Calculated properties

With MACE-MPA-0 (machine-learned potential), we obtain for NaTaO2 (P63/mmc) a conventional cell volume of 87.77 Å³ and a number of formula units Z of 2. Calculations on ZnMn (Pm-3m) with PBE yield a conventional cell volume (2 atoms) of 26.72 Å³. With PET-OMAD-S (machine-learned potential), we obtain for Cs<sub>2</sub>GeCS (P-6m2) a conventional cell volume (5 atoms) of 127.3 Å³ and a volume per atom of 25.46 Å³. With PBE, we obtain for TlHgF<sub>3</sub> (Pm-3m) a conventional cell volume (5 atoms) of 97.90 Å³. With PBE, we obtain for W<sub>3</sub>Ag (P2/m) a conventional cell volume (4 atoms) of 65.80 Å³. With r²SCAN, we obtain for Hf<sub>2</sub>GeO<sub>6</sub> (P-1) a conventional cell volume (Z = 2) of 197.3 Å³ and a volume per atom of 10.96 Å³. With PBE, we obtain for SmTiO<sub>2</sub>S (P4/mmm) a conventional cell volume of 76.09 Å³ and a number of formula units Z of 1. Calculations on Y3Bi2Te (Immm) with r2SCAN+rVV10 yield a conventional cell volume (Z = 2) of 365.0 Å³ and a volume per atom of 30.42 Å³. Calculations on YTlSe<sub>2</sub> (P6<sub>3</sub>/mmc) with PET-OMat-S (machine-learned potential) yield a conventional cell volume of 236.1 Å³ and a number of formula units Z of 2. Calculations on Pd<sub>2</sub>NiSn (P4/mmm) with MACE-MPA-0 (machine-learned potential) yield a conventional cell volume (Z = 1) of 61.66 Å³ and a volume per atom of 15.41 Å³. Calculations on Rb<sub>2</sub>CuPdCl<sub>5</sub> (P4/mmm) with HSE06 yield a conventional cell volume of 246.2 Å³, a number of atoms in the cell of 9 and a volume per atom of 27.35 Å³. With PBE+U, we obtain for Rb<sub>2</sub>KNiF<sub>6</sub> (P-1) a conventional cell volume of 177.6 Å³ and a number of atoms in the cell of 10. Calculations on ZnBe<sub>2</sub>N<sub>2</sub> (P-3m1) with r²SCAN yield a conventional cell volume (5 atoms) of 38.50 Å³. Calculations on Hg<sub>2</sub>BiBr (P3m1) with PBE yield a conventional cell volume (Z = 1) of 138.3 Å³. With r²SCAN, we obtain for ruthenium diboride (Pmmn) a conventional cell volume (Z = 2) of 53.76 Å³. With rev-vdW-DF2, we obtain for SiSeI<sub>2</sub> (C2/m) a conventional cell volume (16 atoms) of 501.5 Å³.